Computed values

LaRh₃Si₂ (No. 191) by r²SCAN + spin-orbit coupling (remark: The undoped crystal's own electrons and holes change the coefficient by 10 μV/K or more up to 10²¹ per cm³ at 300 K, up to 10²¹ at 600 K and up to 10²¹ at 900 K, and the second set's often at heavier doping and lower temperature too. Those values, of which some even have their sign reversed, hang on the overlap, and on giving electrons and holes the same relaxation time) -> intrinsic Seebeck coefficient at 300 K 1 uV/K, intrinsic Seebeck coefficient at 600 K 0 uV/K, intrinsic Seebeck coefficient at 900 K -2 uV/K
ScInS₂ (No. 166) by r²SCAN + spin-orbit coupling (remark: The undoped crystal's own electrons and holes change the coefficient by 10 μV/K or more up to 10¹⁸ per cm³ at 600 K and up to 10¹⁹ at 900 K, and the second set's often at heavier doping and lower temperature too. Those values hang on the gap, and on giving electrons and holes the same relaxation time. r2SCAN usually makes a gap too narrow. HSE06 gives these bands a gap of 0.82 eV) -> intrinsic Seebeck coefficient along the a axis at 600 K -65 uV/K, intrinsic Seebeck coefficient along the a axis at 900 K -84 uV/K, Seebeck coefficient along c at zero doping and T = 300 K 769 uV/K, Seebeck coefficient along c at zero doping and T = 600 K 430 uV/K, Seebeck coefficient along c at zero doping and T = 900 K 323 uV/K
ordered GeTe₀.₂₅Se₀.₇₅ (No. 160) by r²SCAN + spin-orbit coupling (remark: The undoped crystal's own electrons and holes change the coefficient by 10 μV/K or more up to 10¹⁸ per cm³ at 300 K, up to 10¹⁹ at 600 K and up to 10²⁰ at 900 K, and the second set's often at heavier doping and lower temperature too. Those values hang on the gap, and on giving electrons and holes the same relaxation time. r2SCAN usually makes a gap too narrow. HSE06 gives these bands a gap of 0.21 eV) -> intrinsic Seebeck coefficient along the a axis at 300 K 55 uV/K, intrinsic Seebeck coefficient along the a axis at 600 K 61 uV/K, intrinsic Seebeck coefficient along the a axis at 900 K 56 uV/K, Seebeck coefficient along c at zero doping and T = 300 K -169 uV/K, Seebeck coefficient along c at zero doping and T = 600 K -136 uV/K, Seebeck coefficient along c at zero doping and T = 900 K -107 uV/K
Zr₂TiNi₂Pd₂As₄ (No. 6) by HSE06 + spin-orbit coupling -> intrinsic thermopower along the most conductive direction at 300 K 8 uV/K, intrinsic thermopower along the most conductive direction at 600 K 23 uV/K, intrinsic thermopower along the most conductive direction at 900 K 33 uV/K, thermoelectric power of the undoped crystal along its second-best conducting axis at 300 K -5 uV/K, thermoelectric power of the undoped crystal along its second-best conducting axis at 600 K -22 uV/K, thermoelectric power of the undoped crystal along its second-best conducting axis at 900 K -40 uV/K
tungsten aluminum boride (WAlB) (No. 63) by r²SCAN + spin-orbit coupling (remark: The undoped crystal's own electrons and holes change the coefficient by 10 μV/K or more up to 10²¹ per cm³ at 300 K, up to 10²¹ at 600 K and up to 10²¹ at 900 K, and the second set's often at heavier doping and lower temperature too. Those values, of which some even have their sign reversed, hang on the overlap, and on giving electrons and holes the same relaxation time. r2SCAN can close a real gap. HSE06 gives these bands no gap) -> intrinsic Seebeck coefficient at 300 K -15 uV/K, intrinsic Seebeck coefficient at 600 K -22 uV/K, intrinsic Seebeck coefficient at 900 K -20 uV/K
LaAg₃Se₃ (No. 148) by HSE06 + spin-orbit coupling -> intrinsic Seebeck coefficient along the a axis at 900 K -614 uV/K, Seebeck coefficient along c at zero doping and T = 900 K -684 uV/K
SrAu2SnS4 (I222) by r²SCAN + spin-orbit coupling (remark: The undoped crystal's own electrons and holes change the coefficient by 10 μV/K or more up to 10¹⁸ per cm³ at 900 K, and the second set's often at heavier doping and lower temperature too. Those values hang on the gap, and on giving electrons and holes the same relaxation time. r2SCAN usually makes a gap too narrow. HSE06 gives these bands a gap of 1.50 eV) -> intrinsic Seebeck coefficient at 600 K -150 uV/K, intrinsic Seebeck coefficient at 900 K -54 uV/K
tetradymite-type Sb₂Te₂Se by HSE06 + spin-orbit coupling -> intrinsic Seebeck coefficient at 300 K -27 uV/K
AgInSeS (I212121) by HSE06 + spin-orbit coupling -> intrinsic Seebeck coefficient along the a axis at 900 K -524 uV/K, thermopower S (undoped, b direction, 900 K) -510 uV/K, Seebeck coefficient along c at zero doping and T = 900 K -523 uV/K
Ba₈Bi₄H₂O (No. 139) by r²SCAN + spin-orbit coupling (remark: The undoped crystal's own electrons and holes change the coefficient by 10 μV/K or more up to 10¹⁸ per cm³ at 600 K and up to 10¹⁹ at 900 K, and the second set's often at heavier doping and lower temperature too. Those values hang on the gap, and on giving electrons and holes the same relaxation time. r2SCAN usually makes a gap too narrow) -> intrinsic Seebeck coefficient at 600 K 57 uV/K, intrinsic Seebeck coefficient at 900 K 55 uV/K
Y₂Ti₂O₅Se₂ (No. 139) by HSE06 + spin-orbit coupling -> intrinsic Seebeck coefficient at 600 K 13 uV/K, intrinsic Seebeck coefficient at 900 K -98 uV/K
Ba2CaGa2As4 (C2/m) by HSE06 + spin-orbit coupling -> intrinsic Seebeck coefficient along the least conductive principal axis at 300 K -266 uV/K, intrinsic Seebeck coefficient along the least conductive principal axis at 600 K -196 uV/K, intrinsic Seebeck coefficient along the least conductive principal axis at 900 K -135 uV/K
YB₂C₂ (No. 127) by HSE06 + spin-orbit coupling -> intrinsic Seebeck coefficient along the a axis at 300 K -1 uV/K, intrinsic Seebeck coefficient along the a axis at 600 K -3 uV/K, intrinsic Seebeck coefficient along the a axis at 900 K -5 uV/K, Seebeck coefficient along c at zero doping and T = 300 K -10 uV/K, Seebeck coefficient along c at zero doping and T = 600 K -20 uV/K, Seebeck coefficient along c at zero doping and T = 900 K -27 uV/K
Ba2Sn (Pnma) by r²SCAN + spin-orbit coupling (remark: The undoped crystal's own electrons and holes change the coefficient by 10 μV/K or more up to 10¹⁹ per cm³ at 600 K and up to 10²⁰ at 900 K, and the second set's often at heavier doping and lower temperature too. Those values, of which some even have their sign reversed, hang on the gap, and on giving electrons and holes the same relaxation time. r2SCAN usually makes a gap too narrow. HSE06 gives these bands a gap of 0.38 eV) -> Seebeck coefficient along c at zero doping and T = 300 K -94 uV/K, Seebeck coefficient along c at zero doping and T = 600 K -108 uV/K
BaAg₂GeSe₃S (No. 1) by r²SCAN + spin-orbit coupling (remark: The undoped crystal's own electrons and holes change the coefficient by 10 μV/K or more up to 10¹⁹ per cm³ at 900 K, and the second set's often at heavier doping and lower temperature too. Those values hang on the gap, and on giving electrons and holes the same relaxation time. r2SCAN usually makes a gap too narrow. HSE06 gives these bands a gap of 1.13 eV) -> intrinsic Seebeck coefficient at 300 K 38 uV/K, intrinsic Seebeck coefficient at 600 K -11 uV/K, intrinsic Seebeck coefficient at 900 K -13 uV/K
Cu₂Nb₈O₂₁ (No. 12) by r²SCAN + spin-orbit coupling (remark: The undoped crystal's own electrons and holes change the coefficient by 10 μV/K or more up to 10¹⁸ per cm³ at 600 K and up to 10¹⁹ at 900 K, and the second set's often at heavier doping and lower temperature too. Those values, of which some even have their sign reversed, hang on the gap, and on giving electrons and holes the same relaxation time. r2SCAN usually makes a gap too narrow. HSE06 gives these bands a gap of 2.09 eV; The holes are so heavy that they may hop rather than move in bands, which the calculation assumes) -> intrinsic thermopower along the most conductive direction at 600 K -856 uV/K, intrinsic thermopower along the most conductive direction at 900 K -588 uV/K, thermoelectric power of the undoped crystal along its second-best conducting axis at 600 K -517 uV/K, intrinsic Seebeck coefficient along the least conductive principal axis at 900 K -321 uV/K